Calculated properties

Task: estimate the DFT-r2SCAN result for NbTaB<sub>4</sub> in Immm, #71.
Answer: CIELAB lightness 87, a* (CIELAB colour) -2, yellowness (b*) 3 and CIELAB chroma C* 3

Task: estimate the DFT-r2SCAN result for Th<sub>6</sub>AsSe<sub>2</sub>S<sub>3</sub> in C2/m, #12.
Answer: CIELAB lightness 82, a* (CIELAB colour) -2, yellowness (b*) 43 and CIELAB chroma C* 43